DFT results

## AgAl2 in #164
DFT (r2SCAN) results
bare plasma frequency ωpl: 7.97 eV
root mean square (RMS) electron velocity on the Fermi surface: 12.7 ×10⁵ m/s
ρλ: 10.3 ×10⁻¹⁶ Ω m²
lowest Drude plasma frequency: 6.76 eV
maximum plasma frequency: 8.52 eV
ρλ product along the best axis: 9.43 ×10⁻¹⁶ Ω m²

## C4H8N10O4 in #14
r²SCAN+rVV10 results
average QTAIM atomic volume of C: 4.5 Å^3
average QTAIM atomic volume of H: 2.2 Å^3
average QTAIM atomic volume of O: 15.6 Å^3
average QTAIM atomic volume of N: 13.4 Å^3

## Sr2Al2Sn3 in #12
rMS-RPBEl results
remark: doubtful: it includes the strain energy of another functional's geometry
heat of formation: -0.35 eV atom⁻¹

## TiSb2(101) (I4/mcm) deposited on BN(0001) (P6_3/mmc)
r²SCAN+rVV10 results
remark: this method failed a lab check: work of separation
work of separation W_sep: 0.32 J/m²